Computed values

r2SCAN+rVV10 run on melt-quenched amorphous Si19.8Al18.3O52.1N9.9 (remark: a learned potential made the glass) finished: density = 2.80 g/cc
DFT (r2SCAN) run on CaGa2(SeO3)4 in P-1, #2 finished: m_h* at 13° from [1−10] = 5.3 m_0, m_h* at 19° from [101] = 10 m_0, m_h* at 25° from [11−1] = 26 m_0
r2SCAN with HSE06 band edges run on BiCuPtS3 in P212121, S vacancy, site 4a at 0.24 0.13 0.91 finished: acceptor level (-1/0) above E_v = 1.13 eV, acceptor level (-1/0) below E_c = 0.15 eV, double acceptor level (-2/-1) above E_v = 1.18 eV, double acceptor level (-2/-1) below E_c = 0.10 eV
PET-OMAD-S (machine-learned potential) run on Mg3Zn3Se5Te in P3m1, #156 (remark: without LO-TO splitting) finished: highest phonon wavenumber at q = 0 (without LO–TO splitting) = 317 cm⁻¹
HSE06+D3(BJ) run on 1T-PdSe2, under 1 GPa pressure finished: frequency of the lowest Γ-point optical mode (negative values denote imaginary frequencies) = 125.5 cm⁻¹
r2SCAN+rVV10 run on Ba2Au3InBi4 in P-4m2, #115 finished: (ρλ)_max (worst transport axis) = 218 ×10⁻¹⁶ Ω m²
DFT (r2SCAN) run on WMnRh6 in P4/mmm, #123 finished: magnetic moment = 0.48 μB per atom
r2SCAN shifted to the HSE06 gap run on BaSr(O2)2 in C2/m, #12 finished: refractive index at 589 nm for light polarized along b = 1.76, refractive index at 589 nm nearly normal to the ab plane = 1.76, refractive index at 589 nm in a direction 9° from the a axis = 1.91
r2SCAN+rVV10 run on CuN4H12I4 in C2/m, #12 finished: calculated V(∂E_g^dir/∂V) = 1.82 eV, d ln μ/d ln V of the magnetic moment μ = 0.01, hydrostatic bulk modulus = 15.2 GPa
DFT (r2SCAN) run on NaAu3Ge in Pa-3, #205 finished: EFG tensor eigenvalue V_zz for Na = 0.24 ×10²¹ V/m², electric field gradient asymmetry η at the sodium nucleus = 0.00, Na NQCC (absolute value) = 0.602 MHz, highest Na NQR frequency = 0.301 MHz, EFG tensor eigenvalue V_zz for Ge = 3.70 ×10²¹ V/m², electric field gradient asymmetry η at the germanium nucleus = 0.00
DFT (r2SCAN) run on MgCrCl6 in R-3 finished: frequency of the lowest Γ-point optical mode (negative values denote imaginary frequencies) = 107.7 cm⁻¹
r2SCAN+rVV10 with HSE06 band edges run on InSiSe3 in C2/m, #12, P atom occupying a Se lattice site (P_Se), Wyckoff position 4i (0.31, 0, 0.39), at the chemical potential limit that most favours the defect (remark: further charges may be stable) finished: formation energy (E_F = E_g/2) = 0.45 eV
hybrid DFT (HSE06) run on monoclinic ZrO2, F–F complex (F_O–F_O) finished: defect magnetic moment μ in the q = +2 state = 0 μ_B, defect magnetic moment μ in the q = +1 state = 1 μ_B
DFT (r2SCAN) run on BaSrCa2Rh in P4/mmm, #123 finished: number of electrons outside the atoms per formula unit = 0.15
r2SCAN+U run on SrLaMoTcO6 in P21, #4 finished: largest site-resolved magnetic moment = 1.56 μ_B, J_s = 0.00 T, FM stabilisation energy against the most favourable competing order = -187 meV per magnetic atom
r2SCAN+U run on Cs4MoF7 in C2/m, #12 finished: maximum sphere-projected spin moment = 1.72 μ_B
r2SCAN+rVV10 run on Sb3SeS3 in P-1, #2 finished: modulus of rigidity (G) = 9.5 GPa, modulus of elasticity in tension = 24.0 GPa, transverse contraction ratio = 0.26, density = 4.64 g/cc, hydrostatic bulk modulus = 16.0 GPa, elastic anisotropy index Aᵁ = 2.8
DFT (r2SCAN) run on GaB4As5 in Cm finished: atomic volume = 15.3 Å³ per atom
r2SCAN with HSE06 band edges run on Zn3SeS2 in Cc, #9, antisite Se on the Zn sublattice (Se_Zn), 4a site at (0.02, 0.41, 0.01) finished: photoluminescence linewidth at 300 K for recombination of a valence-band hole with the defect in charge state -1 = 0.53 eV
PBEsol+DMFT run on RbMnAs in P4/nmm, #129 (remark: doubtful: this method may have relaxed the cell to another structure than the given one) finished: largest paramagnetic-state d-shell local moment at long times = 4.329 μ_B, instantaneous d-shell moment (maximum over sites) = 4.415 μ_B
r2SCAN and r2SCAN+rVV10 run on 6H-CdI2 in P3m1 (remark: signs depend on the cell's orientation) finished: electronic EO coefficient r51^el = 0.26 pm/V, electronic EO coefficient r33^el = 0.20 pm/V, electronic EO coefficient r13^el = 0.22 pm/V, electronic EO coefficient r22^el = 0.00 pm/V
DFT (r2SCAN) run on Mg2Au2Sn in P4/mbm, #127 finished: spectral reflectance R(λ) at 450 nm = 77 %, spectral reflectance R(λ) at 550 nm = 77 %, spectral reflectance R(λ) at 633 nm = 75 %, spectral reflectance R(λ) at 650 nm = 76 %
DFT (r2SCAN) run on ZrSnS4, Bi atom occupying a Sn lattice site (Bi_Sn) in a sheet, 1 out of 6 finished: calculated widest band gap in the vicinity of the Fermi level = 0.789 eV, calculated HOMO-LUMO gap = 0.000 eV
r2SCAN+rVV10 run on K4Y3MnTe8 in R-3m, #166 finished: density of states at the Fermi level with spin-orbit coupling = 0.30 per eV per atom
r2SCAN+rVV10 run on AcGaSe2 in P21/m, #11 finished: occupation n_4s per Ga atom = 1.5, normalized first moment of the occupied Ga 4s projected density of states about the VBM = -4.22 eV, occupation n_4p per Ga atom = 1.4, occupation n_6d per Ac atom = 1.9, occupation n_5f per Ac atom = 0.5, normalized first moment of the occupied Ac 5f projected density of states about the VBM = -2.18 eV
r2SCAN+rVV10 run on amorphous Si57Y27Zr16 oxide (remark: a learned potential made the glass) finished: harmonic vibrational heat capacity per unit mass at 100 K = 0.220 J/g·K, harmonic vibrational heat capacity per unit mass at 150 K = 0.338 J/g·K, harmonic vibrational heat capacity per unit mass at 200 K = 0.431 J/g·K, harmonic vibrational heat capacity per unit mass at 250 K = 0.504 J/g·K, harmonic vibrational heat capacity per unit mass at 300 K = 0.563 J/g·K, harmonic vibrational heat capacity per unit mass at 400 K = 0.648 J/g·K
r2SCAN+U run on Cu3Ni2RhO6 in C2/m, #12 finished: shortest Cu–O bond length = 1.82 Å, shortest Rh–O bond length = 1.99 Å, shortest Ni–O bond length = 2.02 Å
DFT (r2SCAN) run on Cs3SbF6 in R3 finished: atomic volume = 23.5 Å³ per atom
DFT (r2SCAN) run on Y4Pd15In in P4/mmm, #123 finished: E_form = -0.80 eV/atom
DFT (PBEsol) run on MnPtAl (11-20) in P63/mmc, #194, 8.6 Å thick film finished: average nearest-neighbor distance = 2.530 Å, slab thickness d between the centres of the outermost atoms = 6.640 Å, smallest interatomic separation = 2.436 Å
r2SCAN+rVV10 run on Si3(BO3)4 in F-43c, (210) surface (remark: may be polar) finished: surface energy = 1.43 J/m^2
OFR2 run on Cu3AsS4 in Pc, #7 finished: DOS near E_F (about ±0.4 eV) = 0.617 states/eV per atom